First-principles data

crystal & space group & functional & remark & magnetic moment per formula unit [μB] \\
\hline
VPt₄S₃Se₇ & P3m1 & DFT (LDA) & another spin order may be lower & 1.19 \\
MoRePt₂ & Pmm2 & DFT-r2SCAN & - & 0.00 \\